r2SCAN+rVV10 gives Bi4GaSr4 (space group P4_2/nmc, #137) a stiffness coefficient c11 of 51.1 GPa, a stiffness coefficient c12 of 36.3 GPa, a stiffness coefficient c13 of 16.5 GPa, a stiffness coefficient c33 of 66.0 GPa, a stiffness coefficient c44 of 9.6 GPa and a stiffness coefficient c66 of 28.9 GPa. r2SCAN+U predicts that BaGd2Mn2O7 (space group P42/mnm) has a colour parameter L* of 37, a color coordinate a* of 5, a b* value of 2 and a C* (CIELAB color) of 5. r²SCAN gives Ta6Mg3O11 (space group P-3m1, #164) (evaluated at temperature T = 300 K) a lattice thermal conductivity of 17 W/(m K), a lattice contribution to thermal conductivity in the isotopically pure limit of 18 W/(m K), a lattice thermal conductivity of a polycrystal with 100 nm grains of 6.9 W/(m K), a lattice thermal diffusivity (D_lat) of 6.4 mm²/s, an isochoric heat capacity Cv of 2.71 MJ/(m³ K) and an anharmonic phonon linewidth as a percentage of phonon frequency (weighted by heat capacity) of 0.88. r²SCAN predicts that Ga3Ag2Mg (space group Pmc2_1, #26) has a colour parameter L* of 90, a color coordinate a* of 1, a b* value of -1 and a C* (CIELAB color) of 2.